Formula, Symmetry, Case, Functional, Result
GaGeRh4Zn2, P4/mmm, "Ga 2p core level, reference: gallium, in space group 64", r2SCAN meta-GGA, BE relative to E_F 1116.61 eV; core-level shift 0.21 eV; initial-state shift -0.16 eV; core-hole screening contribution to the binding energy shift 0.38 eV
ScAgAl, P-6m2, Al 2p3/2 core level, HSE06 hybrid DFT, BE relative to E_F 72.14 eV